formula & space group & functional & result \\
\hline
TaFe4Cd & F-43m & DFT-r2SCAN & unit cell volume (24 atoms) 327.4 Å³ \\
Ti$_2$Si & No. 140 & DFT-PBE & volume of the unit cell 187.2 Å³; number of formula units Z 4 \\
Cs3VCr2F12 & Amm2 & DFT-PBEsol & unit cell volume (36 atoms) 615.5 Å³ \\
LaYO2(CN2) & P21/c & r2SCAN+rVV10 & cell volume V (28 atoms) 382.5 Å³ \\